Calculated properties

crystal  space group  method  result
LiTlSe  P4/nmm  DD-r²SCANH with spin-orbit coupling  excess of the least direct gap over the band gap by DD-r2SCANH 0.12 eV
Ta4AlP  P4/mcc  r2SCAN  density 13.32 g/cm³; cohesive energy 6.96 eV/atom; states at Fermi level 0.463 per eV per atom
hexagonal LiSnN  P63mc  HSE06  computed least direct gap 2.34 eV
rhombohedral PdF3  R-3  r2SCAN  density 5.28 g/cm³; energy above competing phases -99 meV/atom; cohesive energy 3.17 eV/atom